Ag3TiF8 (space group C222) was studied in r²SCAN, where its log-log slope of magnetic moment versus volume equals -0.04 and its bulk modulus B equals 24.7 GPa.

Within r2SCAN with HSE06 band edges, V_O in monoclinic Li6HoB3O9 (space group P2_1/c, #14) (Wyck. 4e, frac. coords [0.41, 0.55, 0.32]) is found to have an emission linewidth at room temperature for hole capture by the 0 charge state of 0.97 eV.

Within r²SCAN, orthorhombic CrBi2O6 (space group Aea2, #41) is found to have a high-frequency dielectric constant of 6.39, an ionic contribution to the dielectric constant of 65.8, a RI of 2.53, a birefringence Δn of 0.115, an electronic zero-frequency reflectivity R(0) of 0.187 and an electronic polarizability of 19.1 Å³ per formula unit.

tetragonal PdBa4P2 (space group I-42d, #122) (temperature: 600, bands: hse06, carriers: electrons, doping: 19) was studied in strained cells' stresses (r2SCAN+rVV10), where its P-wave modulus M as provided to AMSET equals 59 GPa.

rhombohedral Re2Ta2C3 (space group R-3m, #166) was studied in r²SCAN, where its cell volume per atom equals 11.6 Å³ per atom.

Within r2SCAN+rVV10, FrLi2At3 (space group Cmcm) is found to have a cell volume per atom of 41.1 Å³ per atom.

rhombohedral Pa2MnLiSe6 (space group R3, #146) was studied in r2SCAN+rVV10, where its energy above the ground-state hull equals 83 meV per atom, its cohesion energy equals 4.85 eV/atom, its theoretical density equals 6.34 g/cm3 and its formation energy per atom including spin-orbit coupling equals -1.358 eV/atom.

Within HSE06, trigonal In2PdNi2 (space group P3m1, #156) (using the Ni2CuIn2 cell parameters) is found to have an elastic stiffness c33 of 284.4 GPa, an elastic stiffness c44 of 32.30 GPa, a Poisson's ratio (Hill) of 0.362, a speed of sound (longitudinal, polycrystalline) of 4.530 km s⁻¹, an aggregate shear-wave velocity VS of 2.104 km s⁻¹ and a θD from elastic constants of 279.9 K.

the cubic YMg(100)/tetragonal Ga2AsP(100) [zincblende (110)] interface, coincidence cell 3 was studied in r2SCAN+rVV10 (remark: this method failed a lab check: work of separation), where its interfacial work of separation equals 2.57 J m⁻².

a crystalline Zr gate on a-HfSiO4 was studied in r2SCAN with HSE06 band edges (remark: a learned potential made the glass; doubtful), where its φBp equals 4.92 eV.

cubic CdTi3 (space group Pm-3n, #223) was studied in r²SCAN, where its magnetic moment equals 0.00 Bohr magnetons per atom.

Within r²SCAN, orthorhombic MoYSi (space group Pnma, #62) is found to have a N_4d(EF) of Y in states/(eV·Y atom) of 0.56, a N_4d(EF) of Mo in states/(eV·Mo atom) of 0.79 and a N_3p(EF) of Si in states/(eV·Si atom) of 0.12.

Cl_O in monoclinic TiSi2O6 (space group C2/c, #15) (Wyckoff position 8f (0.14, 0.24, 0.22), at the chemical potential limit most favorable to the defect) was studied in r2SCAN with HSE06 band edges (remark: further charges may be stable), where its energy of defect formation with the Fermi level at the gap centre equals 0.26 eV.

a tetragonal Ga2AsP(001) [zincblende (100)]/cubic CuCl(100) junction, coincidence cell 2 was studied in r2SCAN+rVV10 with HSE06 band edges (remark: not checked against measurements), where its valence-band offset (Ga2AsP minus CuCl) equals 0.15 eV and its conduction-band offset (Ga2AsP minus CuCl) equals -0.45 eV.

cubic GaCu6O8Cl (space group Fm-3m, #225) was studied in r²SCAN, where its magnetic moment equals 0.00 Bohr magnetons per atom.

Within r2SCAN+rVV10 with HSE06 band edges, Hf(0001)/wurtzite-structured BeO(10−10) is found to have a φBn of 4.62 eV.

a hexagonal BN(0001)/cubic ZrO2(111) junction was studied in r2SCAN+rVV10 with HSE06 band edges, where its valence-band offset (BN minus ZrO2) equals 2.03 eV and its conduction-band offset (BN minus ZrO2) equals 2.55 eV.

Within r²SCAN, La3CdAlS7 (space group P63) is found to have an electric field gradient Vzz at La of 8.70 ×10²¹ V/m², an EFG asymmetry (La) of 0.92, an abs(CQ) for La of 43.3 MHz, a maximum lanthanum nuclear quadrupole resonance (NQR) frequency of 8.44 MHz, an electric field gradient Vzz at Cd of 1.26 ×10²¹ V/m² and an EFG asymmetry (Cd) of 0.00.

Within HSE06, electron transport in hexagonal PbCuEr (space group P6_3mc, #186) is found to have a thermopower S with 1e+18 carriers/cm³ at 600 K of -19 μV K⁻¹, a thermopower S with 1e+19 carriers/cm³ at 600 K of -20 μV K⁻¹, a thermopower S with 1e+20 carriers/cm³ at 600 K of -20 μV K⁻¹ and a thermopower S with 1e+21 carriers/cm³ at 600 K of -20 μV K⁻¹.

the (010) orthorhombic SnIn2PdIr2Y3 surface (space group Amm2, #38) (outermost layer a half-occupied layer of In, subsurface YPdSn) was studied in r²SCAN, where its vacuum work function equals 3.93 eV.

tetragonal Pd9Nb2Sc (space group I4/mmm, #139) was studied in r²SCAN, where its average Bader volume per Sc atom equals 10.1 Å³, its average Bader volume per Nb atom equals 12.8 Å³ and its average Bader volume per Pd atom equals 16.7 Å³.

Within r²SCAN, the (0001) rhombohedral TbLiSe2 surface (space group R-3m, #166) (outermost layer a half-occupied layer of Li, subsurface Se, from the bulk band edges) (remark: 4f levels left out) is found to have a surface IP of 4.64 eV.

Within LDA, tetragonal MnGe4S5 (space group I4, #79) (remark: not the ground state) is found to have a largest single-site spin moment (m_max) of 4.017 Bohr magnetons.

orthorhombic CdRbBr3 (space group Pnma, #62) was studied in r2SCAN+rVV10 shifted to the HSE06 gap, where its na(589 nm) equals 1.91, its real part of the refractive index for E ∥ b at 589 nm equals 1.92 and its refractive index along the c axis at 589 nm equals 1.92.